Calculated properties

Ca3WO6 (space group P21/c), at 300 K / DFT (r2SCAN) / median free path (heat carriers): 18 nm / median speed (heat carriers): 3.1 km/s / median lifetime (heat carriers): 4.4 ps
Al₅W (space group P6₃22) / PBEsol + SOC / plasma energy: 3.9 eV / root mean square Fermi speed: 0.73 ×10⁶ m/s / coupling weighted logarithmic mean phonon energy: 25 meV / coupling weighted root mean square phonon energy: 30 meV / lambda times mean square phonon energy: 150 meV² / phonon energy below which half of lambda lies: 26 meV
MgSrBaB₂O₆ (space group Cm) / DFT (PBEsol) / mean electron mass: 0.53 m_e
(SiO₂)₀.₆₀₁(B₂O₃)₀.₂₈(P₂O₅)₀.₁₁₉ glass / r2SCAN+rVV10 (remark: a learned potential made the glass) / density: 2.136 g/cm³ / Young's modulus: 42.612 GPa / mean coordination of the cations: 3.638 / mean bond length: 1.520 Å / formation energy: -2.660 eV/atom
CrMgSi₂O₆ (space group P2₁/c) / r2SCAN+U / energy of formation: -2.8 eV/atom
Tl₂KAsCl₆ (space group R3̄) / r2SCAN+rVV10 / quadrupole coupling size (Cl): 23.7 MHz / highest NQR line (Cl): 11.9 MHz
Ga₂Co₃V₂ (space group R3̄m) / DFT (r2SCAN) / electrons per atom (filled shells, V 3d): 3.9 / band centre from the Fermi level (filled shells, V 3d): -2.44 eV / electrons per atom (filled shells, Co 3d): 7.9 / band centre from the Fermi level (filled shells, Co 3d): -2.44 eV / electrons per atom (filled shells, Ga 4s): 1.1 / band centre from the Fermi level (filled shells, Ga 4s): -7.32 eV
Fe₂Nd₂Si₂C (space group C2/m) / DFT (r2SCAN) / largest spin moment within a sphere without 4f moments: 1.63 μB
Zn₄AgPd (space group C2/m) / DFT (r2SCAN) / volume: 14 Å³/atom
Al₈Pt₆Mg (space group R3̄) / DFT (r2SCAN) / bulk modulus: 157 GPa
TaNbPd3 (space group Cmcm), on the lattice of TaNbAu3 / DFT (r2SCAN) / lowest optical phonon at the zone centre (negative if imaginary): 58.50 cm⁻¹
Al₂MgSiN₄ (space group Pmn2₁), temperature: 300 / DFT (r2SCAN) / lattice thermal conductivity in its best direction at 300 K by the Boltzmann equation in r2SCAN: 107.67 W/(m K) / mean lattice thermal conductivity with one isotope of each element at 300 K by the Boltzmann equation in r2SCAN: 108.34 W/(m K) / share of the heat-carrying phonons' scattering that is by four-phonon collisions at 300 K by the Boltzmann equation in r2SCAN: 2.0 % / free path beyond which half of the heat is carried at 300 K by the Boltzmann equation in r2SCAN: 268.4 nm / lattice thermal conductivity along a at 300 K by the Boltzmann equation in r2SCAN: 102.60 W/(m K) / lattice thermal conductivity along b at 300 K by the Boltzmann equation in r2SCAN: 100.79 W/(m K)
SnNi₂Tm₂ (space group P4/mbm) / DFT (r2SCAN) / phonon-limited resistivity at 300 K: 25 μΩ cm
YLaSb (space group P4/nmm) / r2SCAN+rVV10 / permittivity at 633 nm (ε1): 5.2 / permittivity at 633 nm (ε2): 11
ordered CdS₀.₅Se₀.₂₅Te₀.₂₅ (space group R3m) / DFT (r2SCAN) / lattice constant a: 4.317 Å / lattice constant c: 42.41 Å / density: 5.242 g/cm³ / mean distance to the nearest neighbour: 2.605 Å / shortest distance from Cd to its first shell of neighbours: 2.534 Å / longest distance from Cd to its first shell of neighbours: 2.823 Å
Cs₃HClF (space group P2₁/m) / r2SCAN+rVV10 / quadrupole coupling size (Cl): 1.94 MHz / highest NQR line (Cl): 1.08 MHz / field gradient Vzz (F): 0.63 ×10²¹ V/m² / field gradient's asymmetry (F): 0.43